| crystal | symmetry | system | method | remark | result |
|---|---|---|---|---|---|
| ordered CdSe<sub>0.5</sub>S<sub>0.5</sub> | P-4m2 | F at the Se position | r²SCAN+rVV10 with HSE06 band edges | further charges may be stable | transition level above valence band (+1/-1) 1.68 eV; transition level below conduction band (+1/-1) 0.08 eV |
| wurtzite-kesterite Ag<sub>2</sub>ZnSiS<sub>4</sub> | - | missing Si atom | r²SCAN with HSE06 band edges | further charges may be stable | transition level above valence band (-1/-2) 1.81 eV; transition level below conduction band (-1/-2) 1.14 eV; transition level above valence band (-2/-4) 2.95 eV; transition level below conduction band (-2/-4) 0.01 eV |
| BeZnGe2As4 | I-4 | Al on Be's site | r²SCAN with HSE06 band edges | - | transition level above valence band (+1/0) 1.28 eV; transition level below conduction band (+1/0) 0.02 eV |
| calcium metagermanate perovskite | Pnma | interstitial O | r²SCAN with HSE06 band edges | further charges may be stable | transition level above valence band (+1/0) 1.00 eV; transition level below conduction band (+1/0) 2.88 eV; transition level above valence band (0/-2) 3.75 eV; transition level below conduction band (0/-2) 0.14 eV |
| hexagonal gallium(III) nitride | - | Ca at the Ga position next to a missing Ga atom | DFT (r2SCAN) | the host may rearrange around Ca_Ga–v_Ga(0); the host may rearrange around Ca_Ga–v_Ga(-1); Ca_Ga–v_Ga can rearrange into a lower defect | transition level above valence band (0/-1) 1.15 eV |
| MgO (magnesia) | Fm-3m | B at the Mg position | DFT (r2SCAN) | some electrons of B_Mg(-2) may be the host's own | transition level above valence band (-1/-2) 5.80 eV |
| ordered In<sub>0.5</sub>Ga<sub>0.5</sub>N | I-42d | missing N atom | DD-RSH-CAM | further charges may be stable | transition level above valence band (+3/+2) 0.44 eV; transition level below conduction band (+3/+2) 1.16 eV; transition level above valence band (+2/+1) 0.50 eV; transition level below conduction band (+2/+1) 1.10 eV; transition level above valence band (+1/0) 1.59 eV; transition level below conduction band (+1/0) 0.01 eV |
| Rb<sub>5</sub>LiO<sub>2</sub>Te | P4/mmm | missing Te atom | hybrid DFT (HSE06) | further charges may be stable | transition level above valence band (+2/+1) 0.73 eV; transition level below conduction band (+2/+1) 1.22 eV; transition level above valence band (+1/0) 1.53 eV; transition level below conduction band (+1/0) 0.43 eV |
| normal spinel magnesium thioindate | - | missing In atom | r²SCAN with HSE06 band edges | further charges may be stable | transition level above valence band (-1/-3) 1.71 eV; transition level below conduction band (-1/-3) 1.04 eV |
| alpha-quartz germanium oxide | - | Hf at the Ge position next to a missing O atom | DFT (r2SCAN) | - | transition level above valence band (+2/0) 2.40 eV |
| CuAsO4 | C2/m | As on Cu's site | r²SCAN+rVV10 with HSE06 band edges | further charges may be stable | transition level above valence band (+2/+1) 1.28 eV; transition level below conduction band (+2/+1) 0.87 eV; transition level above valence band (+1/0) 1.52 eV; transition level below conduction band (+1/0) 0.63 eV |
| LiMg<sub>2</sub>RuH<sub>7</sub> | P6<sub>3</sub>/mmc | Li-on-Mg antisite | DD-RSH-CAM | - | transition level above valence band (+3/+1) 2.66 eV; transition level below conduction band (+3/+1) 3.38 eV; transition level above valence band (+1/-1) 3.28 eV; transition level below conduction band (+1/-1) 2.77 eV |
| Ba13Sn8Si6As22 | I-42m | As vacancy, site 8i at 0.17 0.17 0.97 | hybrid DFT (HSE06) | further charges may be stable | transition level above valence band (+1/-1) 0.87 eV; transition level below conduction band (+1/-1) 0.31 eV |
| InSb<sub>2</sub>S<sub>4</sub>Cl | C2/m | Sn at the Sb position, atomic position 4i: 0.45, 0, 0.22 | DD-RSH-CAM | further charges may be stable | transition level above valence band (+1/-1) 0.73 eV; transition level below conduction band (+1/-1) 1.58 eV |
| T-yttrium orthoniobate | - | interstitial Nb | hybrid DFT (HSE06) | - | transition level above valence band (+5/+3) 2.83 eV; transition level below conduction band (+5/+3) 2.62 eV; transition level above valence band (+3/+2) 3.15 eV; transition level below conduction band (+3/+2) 2.30 eV; transition level above valence band (+2/+1) 3.33 eV; transition level below conduction band (+2/+1) 2.13 eV |
| rutile SnO2 | P42/mnm | Mg on Sn's site | r²SCAN with HSE06 band edges | - | transition level above valence band (-1/-2) 1.54 eV; transition level below conduction band (-1/-2) 1.29 eV |
| PtS (platinum monosulfide) | P4<sub>2</sub>/m | F at the S position | r²SCAN with HSE06 band edges | - | transition level above valence band (+1/0) 1.21 eV; transition level below conduction band (+1/0) 0.04 eV |
| MgBeSe<sub>2</sub> | I-42d | Li at the Mg position | DD-RSH-CAM | further charges may be stable | transition level above valence band (+1/0) 0.64 eV; transition level below conduction band (+1/0) 3.64 eV; transition level above valence band (0/-1) 0.77 eV; transition level below conduction band (0/-1) 3.51 eV |
| corundum (aluminium oxide) | - | C at the Al position next to Zr at the Al position | PBE0 | C_Al–Zr_Al(-2) has rearranged away from the named sites; the host may rearrange around C_Al–Zr_Al(-2); C_Al–Zr_Al(-3) has rearranged away from the named sites; the host may rearrange around C_Al–Zr_Al(-3) | transition level above valence band (-2/-3) 6.28 eV |
| YSbSe3 | P21/m | interstitial Se | hybrid DFT (HSE06) | further charges may be stable | transition level above valence band (0/-2) 0.81 eV; transition level below conduction band (0/-2) 0.53 eV |
| RbAgSe<sub>4</sub> | P2<sub>1</sub>2<sub>1</sub>2<sub>1</sub> | N at the Se position, 4a site at (0.14, 0.36, 0.82) | r²SCAN+rVV10 with HSE06 band edges | - | transition level above valence band (+1/0) 0.36 eV; transition level below conduction band (+1/0) 1.58 eV; transition level above valence band (0/-1) 1.11 eV; transition level below conduction band (0/-1) 0.83 eV |
| Li3NbO4 | I-43m | Cl on O's site, site 24g at 0.12 0.12 0.64 | r²SCAN with HSE06 band edges | - | transition level above valence band (+1/0) 4.45 eV; transition level above valence band (0/-1) 4.75 eV |
| ordered In<sub>0.5</sub>Al<sub>0.5</sub>P | P-4m2 | O at the P position | r²SCAN with HSE06 band edges | further charges may be stable | transition level above valence band (+1/-1) 1.05 eV; transition level below conduction band (+1/-1) 1.22 eV |
| wurtzite zinc(II) sulfide | - | Zn-on-S antisite | r²SCAN with HSE06 band edges | - | transition level above valence band (+2/+1) 1.79 eV; transition level below conduction band (+2/+1) 1.65 eV; transition level above valence band (+1/0) 1.96 eV; transition level below conduction band (+1/0) 1.48 eV; transition level above valence band (0/-1) 2.72 eV; transition level below conduction band (0/-1) 0.72 eV |